Calculated properties

We ran r²SCAN+rVV10 on the 121Sb Mössbauer spectrum of Pb7Sb8S19 in C2/c and found that its average isomer shift relative to InSb is -4.97 mm/s.
When orthorhombic La₂Ga₃Al₅ in Ibam, no. 72 is calculated with DFT (r2SCAN), the density of states at the Fermi level is 0.52 per eV per atom.
We ran hybrid DFT (HSE06) on monoclinic C₈H₁₀N₁₆O₅ in C2/c, no. 15 and found that its calculated Eg^dir is 3.11 eV and its calculated electronic band gap Eg with SOC included is 3.08 eV.
When Ra2CaC6O6N6 in R-3 is calculated with DFT (r2SCAN), the E_f is -1.36 eV/atom.